Q: What does r2SCAN give for CuScHfS4 (Imma)?
A: The cell volume (28 atoms) is 560.8 Å³ and the volume per atom is 20.03 Å³.

Q: What does r²SCAN+rVV10 give for rock-salt ScN (Fm-3m)?
A: The cell volume is 90.48 Å³ and the number of formula units Z is 4.

Q: What does PBE+D3(BJ) give for B2NP (Cm)?
A: The cell volume (8 atoms) is 76.49 Å³.

Task: estimate the r2SCAN result for ScRh6SiP3 (P-6).
Answer: cell volume (Z = 1) 154.3 Å³

Task: estimate the r²SCAN+rVV10 result for Ca2Zn2P2Te (P63/mmc).
Answer: cell volume 311.1 Å³ and number of formula units Z 2

Task: estimate the r2SCAN result for RbCsZn2AsP (C2/m).
Answer: cell volume 680.7 Å³ and number of atoms in the cell 24

Q: What does r2SCAN give for CaZnSiO4 (Pnma)?
A: The cell volume (Z = 4) is 343.3 Å³.

Task: estimate the r²SCAN+rVV10 result for CsPd2Pb3 (P-6m2).
Answer: cell volume (6 atoms) 170.1 Å³

Q: What does HSE06 give for CsHgBrICl (P21/m)?
A: The cell volume (Z = 2) is 466.6 Å³.

Task: estimate the PBE result for Ta3Nb2Si2B (Fmmm).
Answer: cell volume 972.2 Å³ and number of formula units Z 8

Q: What does HSE06 give for WRhNi2 (P4/mmm)?
A: The cell volume is 49.69 Å³, the number of atoms in the cell is 4 and the volume per atom is 12.42 Å³.

Q: What does r2SCAN give for LaCo4Ga (P6/mmm)?
A: The cell volume (18 atoms) is 274.7 Å³ and the volume per atom is 15.26 Å³.